Simulation summary

formula & space group & method & result \\
\hline
Ti2GaGe3 & #38 & PET-OMAD-S (machine-learned potential) & conventional cell volume (12 atoms) 186.4 Å³; volume per atom 15.53 Å³ \\
Mg2OS & #59 & r2SCAN+D3(BJ) & cell volume (8 atoms) 108.3 Å³; volume per atom 13.54 Å³ \\
Sc2CuSi3 & #191 & DFT (r2SCAN) & unit cell volume (Z = 2) 197.6 Å³; volume per atom 16.47 Å³ \\
CaPdH6 & R-3m & DFT-PBEsol & unit cell volume (hexagonal axes) 210.2 Å³; number of atoms in the cell 24 \\
chalcopyrite zinc tin diarsenide & - & SCAN & cell volume 401.9 Å³; number of atoms in the cell 16 \\
Rb3Au3Zn4 & #164 & DFT (LDA) & unit cell volume 273.2 Å³; number of formula units Z 1; volume per atom 27.32 Å³ \\
W3MoS7Se & #6 & rev-vdW-DF2 & unit-cell volume 219.5 Å³; number of formula units Z 1 \\
NaMgBi & #216 & rSCAN & unit cell volume 358.3 Å³; number of formula units Z 4 \\
ZrHf3CN3 & #38 & DFT-PBEsol & unit-cell volume 187.6 Å³; number of atoms in the cell 16 \\
C16H11ITe & #1 & rVV10 & cell volume V (29 atoms) 347.2 Å³ \\
CuY3N & #221 & DFT (r2SCAN) & volume of the conventional unit cell 106.2 Å³; number of atoms in the cell 5 \\
Ga9As7S2Cl2 & Imm2 & vdW-DF3-opt2 & cell volume V (Z = 2) 957.2 Å³ \\
YPdGe2 & #71 & DFT (r2SCAN) & volume of the conventional unit cell (32 atoms) 617.3 Å³ \\
Se & Pm-3m & DFT (LDA) & volume of the conventional unit cell 22.08 Å³; number of atoms in the cell 1 \\
In6PAs3Sb2 & #8 & DFT-PBEsol & unit cell volume (24 atoms) 584.5 Å³; volume per atom 24.36 Å³ \\
Lu2C3N6 & R32 & r2SCAN+SOC & unit cell volume (hexagonal axes, Z = 3) 499.4 Å³ \\
CsCl-type ScAl & - & optB88-vdW & unit cell volume 38.24 Å³; number of formula units Z 1 \\
YNiCdSi2 & #119 & optB86b-vdW & unit cell volume 171.9 Å³; number of formula units Z 2; volume per atom 17.19 Å³ \\
Nb3PdO8 & #8 & DFT (r2SCAN) & volume of the unit cell (Z = 2) 365.2 Å³ \\
MgPd7Sb2As2 & #12 & PET-MAD-S 1.6 (machine-learned potential) & unit cell volume (Z = 2) 458.2 Å³ \\
ordered Ga2Se1.5Te1.5 & #12 & rev-vdW-DF2 & unit cell volume (20 atoms) 488.3 Å³ \\
KCOF3 & P21/c & r2SCAN+rVV10 & unit cell volume 316.6 Å³; number of atoms in the cell 24 \\
ScAl2BN4 & #6 & DFT (LDA) & unit cell volume 79.23 Å³; number of atoms in the cell 8; volume per atom 9.904 Å³ \\
ordered In0.5GaAl0.5O3 & #146 & MACE-MPA-0 (machine-learned potential) & unit cell volume (hexagonal axes, 30 atoms) 312.1 Å³; volume per atom 10.40 Å³ \\